## monoclinic Na₃TbBi₂S₆ (space group C2/m)
hybrid DFT (HSE06) results
remark: 4f levels left out
calculated minimum direct band gap: 2.98 eV

## tetragonal Pt₂Ge (space group I4/mmm)
DFT (r2SCAN) results
bare Drude plasma energy: 7.17 eV
minimum unscreened ħω_p over polarizations: 5.97 eV
quasi-static Q_LSPR (−ε1/ε2) at 633 nm: 0.35
total solar absorptance of an opaque surface: 35 %
light transmittance τv of a 10 nm layer: 30 %
mean imaginary part of the interband dielectric function from 800 to 2500 nm: 17